r2SCAN predicts that orthorhombic Si₂O₃Se [No. 46] has a net moment of 0.00 μB/formula unit.